r2SCAN+U run on V₃Ti₃Li₄Sb₂O₁₆ (space group P1, no. 1) finished: E_f = -2.5 eV atom⁻¹
r²SCAN run on Sc3MgGa12 (space group P4/mmm) finished: E_f = -0.4 eV atom⁻¹
HSE run on TaGe (space group P2₁3, no. 198) (remark: doubtful: it includes the strain energy of another functional's geometry) finished: E_f = -0.4 eV atom⁻¹
rev-vdW-DF2 run on InCsTe₂ (space group C2/c, no. 15) finished: E_f = -0.7 eV atom⁻¹
r²SCAN run on Na3Sc3RhO8 (space group R-3m) finished: E_f = -2.7 eV atom⁻¹
r2SCAN-L run on niobium diselenide (space group R3̄m, no. 166) (remark: doubtful: it includes the strain energy of another functional's geometry) finished: E_f = -0.9 eV atom⁻¹
LDA run on AsS₂ (space group P6₃/mmc, no. 194) (remark: doubtful: it includes the strain energy of another functional's geometry) finished: E_f = 0.1 eV atom⁻¹
r2SCAN+U run on CrCuF₅ (space group C2/c, no. 15) finished: E_f = -2.5 eV atom⁻¹
r2SCAN+rVV10 run on Bi₂Sc₂TeSe (space group P4mm, no. 99) finished: E_f = -0.9 eV atom⁻¹
r²SCAN run on Au₃Lu₃Sb₄ (space group I4̄3d, no. 220) finished: E_f = -0.8 eV atom⁻¹
r²SCAN run on Pt₂Ge₃Si (space group Aem2, no. 39) finished: E_f = -0.3 eV atom⁻¹
r2SCAN+U run on V₂Cr₂OF₆ (space group Fd3̄m, no. 227) finished: E_f = -2.6 eV atom⁻¹
r2SCAN+rVV10 run on Ca2GeSe3 (space group Cm) finished: E_f = -1.6 eV atom⁻¹
r2SCAN, corrected for spin-orbit coupling run on Tl₂TeI₆ (space group P2₁/c, no. 14) finished: E_f = -0.4 eV atom⁻¹
r2SCAN+U+rVV10 run on CdIn2CrCl6 (space group I4/m) finished: E_f = -1.2 eV atom⁻¹
MACE-MPA-0 (machine-learned potential) run on W₂GeSi (space group Fm3̄m, no. 225) finished: E_f = 0.2 eV atom⁻¹
TM run on Cu₃Ta (space group Fm3̄m, no. 225) finished: E_f = 0.1 eV atom⁻¹
r²SCAN run on RuRh3 (space group Pm-3m) finished: E_f = 0.0 eV atom⁻¹
PET-OMat-S (machine-learned potential) run on Zn₈Ni (space group I4/mmm, no. 139) finished: E_f = -0.1 eV atom⁻¹
rMS-RPBEl run on Ir7Cd (space group Fm-3m) finished: E_f = 0.2 eV atom⁻¹
GGA-PBEsol run on WV₂CrN₄ (space group P6̄m2, no. 187) finished: E_f = -1.0 eV atom⁻¹
GGA-PBEsol run on ScSeO (space group Cmce, no. 64) finished: E_f = -2.4 eV atom⁻¹
MACE-MPA-0 (machine-learned potential) run on Ga₅N₂P₂As (space group Imm2, no. 44) finished: E_f = -0.3 eV atom⁻¹
r2SCAN+rVV10 run on titanium trisulfide (space group P2₁/m, no. 11) finished: E_f = -1.2 eV atom⁻¹